Task: estimate the r²SCAN+rVV10 with HSE06 band edges result for C vacancy in C18H15CrNO3 (P-1) (site 2i at 0.01 0.17 0.91, in equilibrium with the phases into which the crystal would decompose).
Answer: formation energy (charge 0, Fermi level at VBM) 0.82 eV, formation energy (charge -1, Fermi level at VBM) 4.05 eV and formation energy (charge -2, Fermi level at VBM) 7.56 eV

Q: What does r²SCAN+rVV10 give for Tl3Mg2UTe6 (C2/m)?
A: The U-projected spin moment magnitude from a calculation with spin-orbit coupling is 1.61 μ_B.

Task: estimate the r²SCAN+SOC result for rhombohedral FrIBr2 (#166).
Answer: spin-splitting energy ΔE (VB) 0.00 meV, VB spin-splitting coefficient α 0.00 eV Å, CB spin splitting 0.00 meV and coefficient α of the linear-in-k spin splitting in the conduction band 0.00 eV Å

Q: What does DFT (PBEsol) give for a (010)-oriented orthorhombic ErSeO3Cl surface (#62) (10.4 Å slab)?
A: The magnetic moment per atom is 0.50 μB per atom.

Q: What does DFT (r2SCAN) give for tetragonal Y2Ni3ZnGa4 (#115)?
A: The perceptual lightness L* is 78, the CIELAB a* (+ red, − green) is 3, the CIE b* is 8 and the colour coordinate C* (CIELAB) is 9.

Q: What does DFT (r2SCAN) give for monoclinic Y2WMoGe2C (#8) (ε_[001] = +1.5%, uniaxial) (remark: doubtful: the average over energy may be far from the value at the Fermi level itself, and can even change the other way)?
A: The density of states N(E) averaged over approximately E_F ± 0.2 eV is 0.253 states/eV per atom.

Q: What does HSE06+D3 give for chalcopyrite LiInSe2?
A: The computed energy band gap is 2.72 eV.
Experimentally, LiInSe2 (Pna21) has a band gap of 2.85 eV.

Task: estimate the r²SCAN+rVV10 result for orthorhombic C4H2N2O4 (#19).
Answer: shortest H–N bond length 1.02 Å and shortest C–O bond length 1.20 Å

Task: estimate the DFT (r2SCAN) result for monoclinic Pa2TeO8 (#12).
Answer: energy above the convex hull 0.0 meV/atom, cohesive energy of the solid 6.26 eV atom⁻¹, D_calc 8.39 g/cm3 and spin-orbit-corrected formation energy per atom -2.835 eV atom⁻¹

Task: estimate the DFT (r2SCAN) result for tetragonal La4ScMg5 (#123).
Answer: V_zz(Sc) 0.68 ×10²¹ V/m², Sc-site field-gradient asymmetry parameter 0.00, Sc quadrupolar coupling constant C_Q (absolute value) 3.60 MHz and highest NQR transition frequency for Sc 0.772 MHz

Task: estimate the DFT (r2SCAN) result for a (001)-oriented tetragonal Ba3Bi2O7 surface (#139) (terminated by O over Ba).
Answer: Δz of surface O (positive away from the slab center) -0.04 Å

Q: What does r²SCAN+rVV10 give for amorphous Ti88Nb12 oxide (remark: a learned potential made the glass; this method failed its lab check; its conductivities tend to be low)?
A: The Allen-Feldman thermal conductivity at 100 K is 0.518 W/m-K, the Allen-Feldman thermal conductivity at 150 K is 0.755 W/m-K, the Allen-Feldman thermal conductivity at 200 K is 0.926 W/m-K, the Allen-Feldman thermal conductivity at 250 K is 1.05 W/m-K, the Allen-Feldman thermal conductivity at 400 K is 1.25 W/m-K and the Allen-Feldman thermal conductivity at 500 K is 1.32 W/m-K.

Task: estimate the r²SCAN+rVV10 result for RbZnNpTe3 (Cmcm).
Answer: energy above the convex hull 4 meV/atom, cohesive energy of the solid 3.62 eV atom⁻¹, D_calc 6.08 g/cm3 and spin-orbit-corrected formation energy per atom -1.055 eV atom⁻¹

Task: estimate the DFT (r2SCAN) result for tetragonal ordered Ga0.8Al0.2P (#82).
Answer: lowest Γ-point phonon frequency excluding acoustic modes (imaginary reported as negative) 120.4 cm^-1

Task: estimate the r²SCAN with HSE06 band edges result for a vacant copper site (Va_Cu) in hexagonal SrCuAs (#194).
Answer: acceptor level (-/0) above E_v 0.01 eV and acceptor level (-/0) below E_c 0.53 eV

Task: estimate the SCAN result for rhombohedral BaPd2Au (#166).
Answer: density of states N(E) averaged over approximately E_F ± 0.2 eV 0.342 states/eV per atom and average Fermi velocity 8.284 10⁵ m/s

Task: estimate the DFT (r2SCAN) result for rhombohedral BaNi12B6 (#166).
Answer: plasma frequency 2.91 eV, r.m.s. Fermi speed 2.68 ×10⁵ m/s, resistivity–mean free path product (ρλ) 16.2 ×10⁻¹⁶ Ω m², plasma frequency along the direction where it is lowest 2.71 eV, maximum plasma energy ħω_p 3.00 eV and ρ × λ (best axis) 15.4 ×10⁻¹⁶ Ω m²

Task: estimate the r²SCAN+SOC result for holes in Sr2InTaO6 (I4/m).
Answer: Seebeck coefficient at 900 K and a carrier concentration of 1e+18 cm⁻³ 901 μV/K, Seebeck coefficient at 900 K and a carrier concentration of 1e+19 cm⁻³ 702 μV/K, Seebeck coefficient at 900 K and a carrier concentration of 1e+20 cm⁻³ 504 μV/K and Seebeck coefficient at 900 K and a carrier concentration of 1e+21 cm⁻³ 308 μV/K

Task: estimate the r²SCAN+SOC result for PbSn3Cl8 (Pm-3m).
Answer: spin-splitting energy ΔE (VB) 0.00 meV, VB spin-splitting coefficient α 0.00 eV Å, CB spin splitting 0.00 meV and coefficient α of the linear-in-k spin splitting in the conduction band 0.00 eV Å

Task: estimate the DFT (r2SCAN) result for Y13Sc3 (Amm2).
Answer: Y 4d contribution to N(E_F) in states per eV per Y atom 0.74 and Sc 3d contribution to N(E_F) in states per eV per Sc atom 0.80

Q: What does PET-MAD-S 1.6 (machine-learned potential) give for tetragonal BaZnGa2Al (#119)?
A: The lowest Γ-point phonon frequency excluding acoustic modes (imaginary reported as negative) is 63.55 cm^-1.

Task: estimate the r²SCAN+rVV10 result for orthorhombic K2Se3 (#36).
Answer: upper limit of the phonon spectrum 252 cm^-1, ω_LO,max at Γ 252 cm^-1, DOS-weighted average phonon frequency ω_av 116 cm^-1, Debye temp. (from avg. phonon frequency) 222 K, width of the widest forbidden frequency range between phonon bands 51 cm^-1 and phonon zero-point energy E_ZP 21.6 meV/atom

Task: estimate the DFT (r2SCAN) result for orthorhombic BaMg3Rh2 (#63).
Answer: worst-axis resistivity scaling figure of merit ρ_0 × λ 38.3 ×10⁻¹⁶ Ω m²

Task: estimate the DFT (r2SCAN) result for rhombohedral Hf8Zr3 (#166).
Answer: ratio of absorption cross-section to particle volume for a small sphere suspended in water at wavelengths of 400 to 700 nm 18 μm²/μm³ and ratio of absorption cross-section to particle volume for a small sphere suspended in water at wavelengths of 700 to 1350 nm 5.2 μm²/μm³